Calculated properties

Formula	Symmetry	Method	Highest LO frequency of the IR-active modes [1/cm]
Sr2FeGaO5	No. 36	r2SCAN+U and HSE06	695
kermesite (Sb2OS2)	P-1	r2SCAN and r2SCAN+rVV10	630
LiScGe2O6	P21/c	DFT-r2SCAN	945
ScTiIrO6	P-31c	PBEsol+U	727
Ba2La2NiTe2O12	R-3	r2SCAN+U and HSE06	729
SrV2(P2O7)2	No. 2	r2SCAN+U and HSE06	1288
IrSbP	No. 14	DFT-r2SCAN	429
K2TcF6	P-3m1	r2SCAN and HSE06	638
Sr3MoN4	No. 15	DFT-r2SCAN	871
CuScOTe	No. 129	DFT-r2SCAN	566
Ba3Rh(CN)3	P63/m	DFT-r2SCAN	1768
Zn2Si2SbAs3	No. 5	DFT-r2SCAN	392
KTlBr4	No. 52	r2SCAN and r2SCAN+rVV10	210
kappa-Ga2O3	Pna21	DFT-r2SCAN	778
NbSeO5	No. 1	r2SCAN and r2SCAN+rVV10	1001
SrBi2Al2O7	No. 155	DFT-r2SCAN	948
Mg2SiO4	No. 122	DFT-r2SCAN	1025
BIBO (BiB3O6)	-	DFT-r2SCAN	1526
Sm3NS3	No. 62	DFT-r2SCAN	598
La3Ga5SiO14	No. 143	DFT-r2SCAN	983
CaLu2S4	No. 62	DFT-r2SCAN	342
Na2CuV2O4F6·2H2O	No. 14	r2SCAN and HSE06	3603
Ba3MnNb2O9	P-3m1	r2SCAN+U and HSE06	791
Ca2AlCrO5	No. 46	r2SCAN+U and HSE06	902
Cs2LiVS4	Fddd	r2SCAN and r2SCAN+rVV10	519
Ti3V2O9	No. 15	r2SCAN+U and HSE06	834
Ho3GaS6	No. 36	DFT-r2SCAN	384
ZrIrBi	F-43m	DFT-r2SCAN	201
Cu4Ga3AlSe8	No. 1	DFT-r2SCAN	363
La2Pd2O7	No. 227	DFT-r2SCAN	587
AgCuF3	No. 15	r2SCAN and HSE06	562
SrCa2WN4	No. 61	DFT-r2SCAN	927